DFT results

r2SCAN meta-GGA run on Ca2PdSi3 in P6/mmm finished: absorption cross section per unit volume of a small sphere in water from 400 to 700 nm = 11 μm²/μm³, absorption cross section per unit volume of a small sphere in water from 700 to 1350 nm = 10 μm²/μm³